GaInSe2 [Cm, no. 8] by MACE-MPA-0+D3(BJ) (machine-learned potential) -> unit cell volume (16 atoms) 436.6 Å³
Mn2La2SiO7 [P-421m, no. 113] by r²SCAN -> unit cell volume (24 atoms) 338.2 Å³
ZrSe2 [R-3m] by r2SCAN+rVV10 -> unit cell volume (hexagonal axes) 237.8 Å³, number of formula units Z 3
fluorite-type cobalt disilicide by GGA-PBE -> unit cell volume 155.0 Å³, number of formula units Z 4
Mo5Cr2 [Fmmm] by GGA-PBEsol -> unit cell volume 399.4 Å³, number of formula units Z 4, volume per atom 14.26 Å³
NbLuYAsO8 [I-4m2, no. 119] by PET-OMAD-S (machine-learned potential) -> unit cell volume 329.0 Å³, number of atoms in the cell 24
K2Al2Se3S [P1] by r²SCAN -> unit cell volume 265.9 Å³, number of formula units Z 1
Fe2MnGa [Fm-3m] by optB88-vdW -> unit cell volume 182.9 Å³, number of atoms in the cell 16
BiRhTe [P213] by r2SCANh -> unit cell volume (12 atoms) 279.8 Å³, volume per atom 23.32 Å³
Zn3Cd2Se2Te3 [R3m, no. 160] by LDA -> unit cell volume (hexagonal axes) 822.3 Å³, number of atoms in the cell 30
NiSc5Si2 [Cmcm, no. 63] by r²SCAN -> unit cell volume (32 atoms) 619.2 Å³, volume per atom 19.35 Å³
Y6Co4AgAu [I4/mmm] by GAM (remark: doubtful) -> unit cell volume (24 atoms) 517.1 Å³, volume per atom 21.55 Å³
AlBS3 [C2/m, no. 12] by r²SCAN -> unit cell volume (Z = 4) 451.6 Å³
Li3Na3As2 [P-3m1, no. 164] by r²SCAN -> unit cell volume 321.4 Å³, number of formula units Z 2
WC-type vanadium mononitride by r²SCAN -> unit cell volume (Z = 1) 16.96 Å³
distrontium copper trioxide [Immm, no. 71] by r²SCAN -> unit cell volume 174.6 Å³, number of formula units Z 2
Ca3SiO [Imma] by MS1 -> unit cell volume (Z = 4) 427.0 Å³
HfRuBr6 [P-31m] by rev-vdW-DF2 -> unit cell volume (8 atoms) 230.5 Å³
Zn2GaScIn2O8 [Pm, no. 6] by GGA-PBEsol -> unit cell volume 168.8 Å³, number of atoms in the cell 14
CuKSe [P63/mmc, no. 194] by HSE -> unit cell volume (6 atoms) 147.9 Å³
Si2TeS [P21/m] by r²SCAN -> unit cell volume 188.9 Å³, number of atoms in the cell 8
TlSe-type thallium monosulfide by HSEsol -> unit cell volume 407.7 Å³, number of atoms in the cell 16
Pd3Se [Cmcm] by PET-OMat-S (machine-learned potential) -> unit cell volume 272.7 Å³, number of atoms in the cell 16
TiHfN [Pmn21, no. 31] by GGA-PBEsol -> unit cell volume (Z = 2) 81.42 Å³, volume per atom 13.57 Å³
PdAuTi6 [Pm-3, no. 200] by SCAN+rVV10 -> unit cell volume (Z = 1) 127.7 Å³, volume per atom 15.96 Å³
Ca3SiF2 [Cmcm] by GGA-PBEsol -> unit cell volume (24 atoms) 502.2 Å³, volume per atom 20.92 Å³
AlAgKF5 [Pmmm, no. 47] by GGA-PBE -> unit cell volume (Z = 1) 126.4 Å³
Mn [I4/mmm] by CHGNet 0.3.0 (machine-learned potential) -> unit cell volume (2 atoms) 21.36 Å³, volume per atom 10.68 Å³
WHfO4 [I-4m2, no. 119] by GGA-PBEsol -> unit cell volume 148.7 Å³, number of formula units Z 2, volume per atom 12.39 Å³
CuAu I by GGA-PBEsol -> unit cell volume 28.43 Å³, number of atoms in the cell 2
Th2Cu3K3S7 [Cmcm, no. 63] by revPBE -> unit cell volume (60 atoms) 1515 Å³, volume per atom 25.25 Å³
Ni2Ti [Immm, no. 71] by SevenNet-l3i5 (machine-learned potential) (remark: doubtful: it relaxed to a cell whose proportions differ from the given one's by over 8%) -> unit cell volume 74.02 Å³, number of formula units Z 2